Computed values

Experimentally, ZnPo (F-43m) has a density of 7.2 g/cm³ (sphalerite). zinc-blende ZnPo was studied in HSE06+D3, where its calculated minimum direct energy gap equals 0.62 eV, its calculated SOC-corrected band gap equals 0.00 eV, its ρ equals 7.50 g cm⁻³ and its signed distance to the hull of all other phases (positive above) equals -255 meV atom⁻¹.